Simulation summary

compound, space group, system, method, remark, result, experiment
sulvanite copper niobium sulfide, P-43m, F_S, r2SCAN with HSE06 band edges, -, unpaired electrons (charge +1) 0.00; unpaired electrons (charge 0) 1; unpaired electrons (charge -1) 0.00, -
AgTi4(PO4)6, P-1, -, r2SCAN meta-GGA, -, mean electron effective mass 3.20 electron masses, -
Li2In2SiSe6, Cc, -, r2SCAN+rVV10 shifted to the HSE06 gap, -, calculated onset above band gap 0.26 eV; onset of direct absorption at 10 per μm 3.52 eV; direct absorption at 589 nm 0.00 per μm; efficiency of an ideal solar cell 0.5 μm thick by direct absorption 8.1 %, -
Li1 Ni8, I4/mmm, -, r2SCAN meta-GGA, -, volume 10.6 Å³ per atom, -
Bi1 Br6 Gd1, C2, -, r2SCAN+rVV10, -, volume 35.2 Å³ per atom, -
C6H6Cl2CuN4, P21, -, r2SCAN+rVV10, -, "electrons per atom (filled shells, H 1s) 0.6; band centre from the valence band top (filled shells, H 1s) -7.48 eV; electrons per atom (filled shells, Cl 3p) 5.6; band centre from the valence band top (filled shells, Cl 3p) -1.99 eV", -
TiMnH, Pmma, -, r2SCAN meta-GGA, -, shear modulus 79 GPa; Young's modulus 190 GPa, -
Ag2 As1 Mn1 Se4, I-4, -, r2SCAN+rVV10, -, log moment slope with log volume 0.44; hydrostatic bulk modulus 52.7 GPa, -
niobium disulfide, R-3m, at 1.5 GPa, DFT-LDA, -, density of states within about 0.2 eV of the Fermi level 0.530 states/eV per atom; mean Fermi velocity 4.876 10⁵ m/s, -
Ba1 Cl4 Pu1, C2/c, -, r2SCAN+U, -, "electrons per atom (filled shells, Ba 5p) 5.8; band centre from the valence band top (filled shells, Ba 5p) -14.26 eV; electrons per atom (filled shells, Pu 6d) 1.4; electrons per atom (filled shells, Pu 5f) 5.7; band centre from the valence band top (filled shells, Pu 5f) -0.60 eV; electrons per atom (filled shells, Cl 3p) 5.6", -
B2 Hf1 V1, Amm2, -, r2SCAN meta-GGA, -, states at Fermi level with spin-orbit coupling 0.36 per eV per atom; cohesive energy with spin-orbit coupling 6.53 eV/atom, -
Au1 Ba1 Ca1 Sb1, F-43m, -, r2SCAN+rVV10, -, energy above hull 87 meV/atom; cohesive energy 3.76 eV/atom; density 6.79 g/cm³; formation energy with spin-orbit coupling -0.984 eV/atom, -
Nb2FeP, P21/m, -, r2SCAN meta-GGA, -, plasma frequency 2.35 eV; rms Fermi velocity 2.67 ×10⁵ m/s; resistivity times mean free path 25.5 ×10⁻¹⁶ Ω m²; lowest plasma frequency 1.94 eV; highest plasma frequency 2.60 eV; resistivity times mean free path along best axis 21.6 ×10⁻¹⁶ Ω m², -
Al1 Co1 La2 O6, R-3, -, r2SCAN+U, without LO-TO splitting, highest zone-center phonon frequency 761 cm⁻¹, -
o-hafnium oxide, Pca21, at 600 K, r2SCAN meta-GGA, -, lattice thermal conductivity 5.5 W/(m K); isotopically pure lattice thermal conductivity 5.5 W/(m K); lattice thermal conductivity in 100 nm grains 4.2 W/(m K); lattice thermal diffusivity 1.6 mm²/s; isochoric heat capacity 3.44 MJ/(m³ K); heat capacity weighted anharmonic linewidth percent of frequency 3.7, -
Ir1 Li1 S1 Se1, R3m, -, MACE-MPA-0 (machine-learned potential), -, lowest optical phonon at the zone centre (negative if imaginary) -97.92 cm⁻¹, -
La2NiN3, Immm, -, r2SCAN with spin–orbit coupling, -, magnetic anisotropy constant 0.092 MJ/m³; magnetic anisotropy energy 0.051 meV per magnetic atom; spin magnetisation 0.13 T, -
silicon diselenide, P21/c, at 300 K, r2SCAN+rVV10, -, frequency below which heat is carried (50%) 37 cm-1; frequency below which heat is carried (90%) 142 cm-1, -
Pd4 Sb12 Sn1, Im-3, -, r2SCAN+rVV10, -, states at the Fermi level 0.47 per eV per atom, -
mercury, P6/mmm, -, r2SCAN meta-GGA, -, bulk modulus 20 GPa, "Hg (solid, R-3m): bulk modulus 38.2 GPa (isothermal)"
amorphous Zn48Ge30Ga22 oxide, -, -, r2SCAN+rVV10, a learned potential made the glass, electronic dielectric constant 3.54; static dielectric constant 11.1, -
Ga3 Mg3 Pd2 Ru1, P-62m, -, r2SCAN meta-GGA, -, interband ε2 (0.5 eV) 116; interband ε2 (0.75 eV) 85; interband ε2 (1 eV) 44; interband ε2 (1.25 eV) 29; interband ε2 (1.5 eV) 24; interband ε2 (2 eV) 14, -
KZnRuCl6, P312, -, HSE06 hybrid DFT, -, sizes of the largest moments within atomic spheres (Ru) 0.75 μB, -
Nb1 O12 P2 S1 Y1, Cc, -, r2SCAN meta-GGA, -, volume 15.5 Å³ per atom, -